## YGa<sub>6</sub>/β-Ga<sub>2</sub>O<sub>3</sub> (001) interface
r2SCAN results
interfacial energy per unit area (γ<sub>int</sub>): -0.73 J/m²

## Os/Ge (001) interface
r2SCAN results
interfacial energy per unit area (γ<sub>int</sub>): 1.72 J/m²

## NbB on β-Ga2O3(100)
r2SCAN results
interfacial energy per unit area (γ<sub>int</sub>): 1.46 J/m²

## TaCr2 on Ge(001)
r2SCAN results
interfacial energy per unit area (γ<sub>int</sub>): 0.93 J/m²

## Hf<sub>2</sub>Pd/Ge (110) interface
r2SCAN results
interfacial energy per unit area (γ<sub>int</sub>): 0.17 J/m²

## MgB<sub>2</sub>/Si (001) interface
r2SCAN results
interfacial energy per unit area (γ<sub>int</sub>): 0.90 J/m²

## Ta<sub>5</sub>B<sub>6</sub>/Si (001) interface
r2SCAN results
interfacial energy per unit area (γ<sub>int</sub>): 1.87 J/m²

## Ni<sub>3</sub>Sn<sub>4</sub>/β-Ga<sub>2</sub>O<sub>3</sub> (-201) interface
r2SCAN results
interfacial energy per unit area (γ<sub>int</sub>): 1.45 J/m²

## YSi on AlP(001)
r2SCAN results
interfacial energy per unit area (γ<sub>int</sub>): 0.0540 J/m²

## ScCo/β-Ga<sub>2</sub>O<sub>3</sub> (001) interface
r2SCAN results
interfacial energy per unit area (γ<sub>int</sub>): -2.75 J/m²

## PdSn<sub>3</sub>/AlN (000-1) interface
r2SCAN results
interfacial energy per unit area (γ<sub>int</sub>): 1.79 J/m²

## Fe<sub>3</sub>Si/AlGaN<sub>2</sub> (000-1) interface
r2SCAN results
interfacial energy per unit area (γ<sub>int</sub>): 1.96 J/m²

## CaGe<sub>2</sub>/ZnO (10-10) interface
r2SCAN results
interfacial energy per unit area (γ<sub>int</sub>): -1.65 J/m²

## Mg/InGaP<sub>2</sub> (110) interface
r2SCAN results
interfacial energy per unit area (γ<sub>int</sub>): -1.01 J/m²

## LaSe/ZnO (000-1) interface
r2SCAN results
interfacial energy per unit area (γ<sub>int</sub>): -2.20 J/m²

## YGe/AlN (10-10) interface
r2SCAN results
interfacial energy per unit area (γ<sub>int</sub>): 1.70 J/m²

## Cr<sub>3</sub>Ge/InAlAs<sub>2</sub> (001) interface
r2SCAN results
interfacial energy per unit area (γ<sub>int</sub>): 1.72 J/m²

## Zr<sub>3</sub>Au/GaN (0001) interface
r2SCAN results
interfacial energy per unit area (γ<sub>int</sub>): -0.26 J/m²

## NbIr<sub>3</sub>/6H-SiC (000-1) interface
r2SCAN results
interfacial energy per unit area (γ<sub>int</sub>): 1.40 J/m²

## HfMo<sub>2</sub>/Si (110) interface
r2SCAN results
interfacial energy per unit area (γ<sub>int</sub>): 0.16 J/m²

## NbGa<sub>3</sub>/GaN (0001) interface
r2SCAN results
interfacial energy per unit area (γ<sub>int</sub>): 1.26 J/m²

## TaV<sub>2</sub>/6H-SiC (0001) interface
r2SCAN results
interfacial energy per unit area (γ<sub>int</sub>): 0.37 J/m²

## HfN/GaP (110) interface
r2SCAN results
interfacial energy per unit area (γ<sub>int</sub>): 1.24 J/m²

## ScPd/SiGe (001) interface
r2SCAN results
interfacial energy per unit area (γ<sub>int</sub>): 0.33 J/m²